* NaZnAs (P4/nmm): PET-OMAD-S+D3(BJ) (machine-learned potential) unit cell volume (Z = 2) 112.6 Å³
* LaIr (Cmcm, orthorhombic): vdW-DF volume of the unit cell (8 atoms) 199.3 Å³
* C₃O₃N₃Cl₃ (P-62m, hexagonal): r²SCAN+D4 unit cell volume 222.8 Å³, number of atoms in the cell 12
* Zr3IrCuNiAl3 (P-6): HSE conventional cell volume 148.9 Å³, number of formula units Z 1
* Ag2CdSnSe3Te (Cm): r²SCAN volume of the conventional unit cell (16 atoms) 470.4 Å³
* Ni2Se3S (C2/m): r²SCAN+D3(BJ) volume of the unit cell 415.2 Å³, number of formula units Z 4
* Lu₂RuNi₃ (R-3m, rhombohedral): r²SCAN volume of the unit cell (hexagonal axes, Z = 3) 269.9 Å³
* Ba₆SrCa₂Zn₃ (Cmm2, orthorhombic): GGA-PBEsol (remark: doubtful: it relaxed to a cell whose proportions differ from the given one's by over 8%) unit-cell volume (Z = 2) 967.0 Å³, volume per atom 40.29 Å³
* Nb8Hf (I4/mmm): SevenNet-0 (machine-learned potential) conventional cell volume 335.1 Å³, number of formula units Z 2
* Sr2TiRuO6 (P4/mbm): GGA-PBE unit cell volume 245.8 Å³, number of atoms in the cell 20, volume per atom 12.29 Å³
* WSO₆ (P42₁2, tetragonal): PET-MAD-S 1.6 (machine-learned potential) cell volume V (16 atoms) 216.4 Å³, volume per atom 13.52 Å³
* BaSn3Te4 (Pm-3m): DFT-LDA unit cell volume (Z = 1) 267.2 Å³
* Ta7Ni (Im-3m): MACE-MPA-0 (machine-learned potential) unit cell volume 277.4 Å³, number of formula units Z 2, volume per atom 17.34 Å³
* NaInBr₄ (P3m1, trigonal): PBE+D3(BJ) unit-cell volume (Z = 1) 165.4 Å³, volume per atom 27.57 Å³
* TmLu2Fe9 (R-3m): r²SCAN unit cell volume (hexagonal axes, Z = 3) 543.2 Å³
* SmPd₂Al₃ (P6/mmm, hexagonal): r²SCAN unit cell volume (6 atoms) 106.7 Å³